r²SCAN + spin-orbit coupling predicts that hexagonal V4AuGeN2 in P-6m2 has an orbital moments (spins along c, Au) of 0.027 μB and an orbital moments (spins along a, Au) of 0.019 μB.
r²SCAN + spin-orbit coupling gives tetragonal Ti2MnPt3 in P4/mmm an orbital moments (spins along c, Ti) of 0.005 μB and an orbital moments (spins along a, Ti) of 0.007 μB.
r²SCAN + spin-orbit coupling gives hexagonal VMoS4 in P-6m2 an orbital moments (spins along c, V) of -0.006 μB and an orbital moments (spins along a, V) of -0.004 μB.
r²SCAN + spin-orbit coupling predicts that VMn2Co3 in Cmmm has an orbital moments (spins along a, V) of -0.015 μB and an orbital moments (spins along b, V) of -0.017 μB.
r²SCAN + spin-orbit coupling gives tau-boride V2Co21B6 an orbital moments (spins along a, V) of -0.012 μB.
r²SCAN + spin-orbit coupling gives orthorhombic LaFe2Al5 in Immm an orbital moments (spins along c, La) of -0.001 μB.
r²SCAN + spin-orbit coupling gives rhombohedral Mn3PtTe8 in R-3m an orbital moments (spins along a, Mn) of 0.046 μB.
r²SCAN + spin-orbit coupling predicts that orthorhombic VCoP in Pnma has an orbital moments (spins along b, Co) of 0.005 μB and an orbital moments (spins along c, Co) of 0.006 μB.
r²SCAN + spin-orbit coupling gives orthorhombic VWCr14 in Cmmm an orbital moments (spins along c, V) of -0.027 μB and an orbital moments (spins along a, V) of -0.022 μB.
r²SCAN + spin-orbit coupling gives tetragonal Zr2VNi9 in P4/mmm an orbital moments (spins along c, V) of -0.017 μB.
r²SCAN + spin-orbit coupling predicts that trigonal Mn2Se3S in P-3m1 has an orbital moments (spins along c, S) of 0.003 μB and an orbital moments (spins along a, S) of 0.002 μB.
r²SCAN + spin-orbit coupling predicts that monoclinic Ag2CrV2S6 in C2/m has an orbital moments (spins along [1 0 0.15], V) of -0.022 μB and an orbital moments (spins along [0.07 0 1], V) of -0.020 μB.
r²SCAN + spin-orbit coupling predicts that tetragonal SrCoZnP in P4/nmm has an orbital moments (spins along c, Co) of 0.004 μB and an orbital moments (spins along a, Co) of 0.004 μB.
r²SCAN + spin-orbit coupling predicts that C14 W2Co3Si has an orbital moments (spins along c, Co) of 0.013 μB and an orbital moments (spins along a, Co) of 0.025 μB.
r²SCAN + spin-orbit coupling predicts that W2CoRh in P4/mmm has an orbital moments (spins along c, Co) of 0.093 μB.
r²SCAN + spin-orbit coupling gives B19 VPt an orbital moments (spins along c, V) of 0.020 μB.
r²SCAN + spin-orbit coupling gives cubic Nb6CrGa in Pm-3 an orbital moments (spins along a, Nb) of -0.008 μB and an orbital moments (spins along a, Cr) of -0.039 μB.
r²SCAN + spin-orbit coupling gives Li3CrH2O2 in Cmmm an orbital moments (spins along b, Cr) of -0.022 μB and an orbital moments (spins along a, Cr) of -0.022 μB.
r²SCAN + spin-orbit coupling gives tetragonal VFeNi14 in P4/mmm an orbital moments (spins along a, V) of -0.012 μB.
r²SCAN + spin-orbit coupling predicts that orthorhombic Cs2CrS3 in Cmce has an orbital moments (spins along b, Cr) of -0.028 μB and an orbital moments (spins along a, Cr) of -0.022 μB.
r²SCAN + spin-orbit coupling gives orthorhombic TiCrSi in Pnma an orbital moments (spins along a, Ti) of -0.004 μB and an orbital moments (spins along c, Ti) of -0.005 μB.
r²SCAN + spin-orbit coupling predicts that fct CoPt has an orbital moments (spins along c, Co) of 0.101 μB and an orbital moments (spins along a, Pt) of 0.079 μB.
r²SCAN + spin-orbit coupling gives rhombohedral Zr2Mn3Ir in R-3m an orbital moments (spins along [4 −4 1], Mn) of 0.022 μB.
r²SCAN + spin-orbit coupling predicts that CaCrC in P4/nmm has an orbital moments (spins along c, Cr) of -0.007 μB and an orbital moments (spins along a, Cr) of -0.011 μB.
r²SCAN + spin-orbit coupling gives VSn4 in Im-3m an orbital moments (spins along c, V) of -0.046 μB and an orbital moments (spins along a, V) of -0.046 μB.
r²SCAN + spin-orbit coupling predicts that hexagonal Ta2MnSi3 in P6_3/mmc has an orbital moments (spins along c, Mn) of 0.079 μB.
r²SCAN + spin-orbit coupling predicts that cubic VCrMn2 in Fm-3m has an orbital moments (spins along a, V) of -0.020 μB, an orbital moments (spins along a, Cr) of -0.018 μB and an orbital moments (spins along a, Mn) of 0.003 μB.
r²SCAN + spin-orbit coupling predicts that tetrataenite (FeNi) has an orbital moments (spins along c, Ni) of 0.039 μB and an orbital moments (spins along [110], Ni) of 0.040 μB.
r²SCAN + spin-orbit coupling predicts that tetragonal FeNiPt6 in P4/mmm has an orbital moments (spins along c, Fe) of 0.083 μB, an orbital moments (spins along c, Ni) of 0.049 μB, an orbital moments (spins along a, Fe) of 0.057 μB and an orbital moments (spins along a, Ni) of 0.018 μB.
r²SCAN + spin-orbit coupling gives rhombohedral Ni3VSe3S in R3m an orbital moments (spins along c, Ni) of 0.051 μB, an orbital moments (spins along c, V) of -0.007 μB, an orbital moments (spins along a, Ni) of 0.053 μB and an orbital moments (spins along a, V) of -0.003 μB.
r²SCAN + spin-orbit coupling predicts that rhombohedral Zr2Mo3Co in R-3m has an orbital moments (spins along a, Zr) of 0.000 μB, an orbital moments (spins along a, Mo) of -0.003 μB and an orbital moments (spins along a, Co) of 0.085 μB.
r²SCAN + spin-orbit coupling gives YCoB2 in Pnma an orbital moments (spins along a, Co) of 0.028 μB.